DFT results

r²SCAN+rVV10 gives Tl2AsOF5 (I4mm, No. 107) a mean atomic volume of 16.7 Å3/atom.

DFT-PBEsol predicts that Sr3MoO6 (C2/m, No. 12) (-2.25% [010] uniaxial strain) has a calculated energy band gap of 2.17 eV.

r²SCAN+U gives MnInF6 (P-1, No. 2) a calculated lowest direct bandgap of 1.73 eV.

HSE12s predicts that La2Zn17 (R-3m) has a calculated energy band gap of 0.00 eV.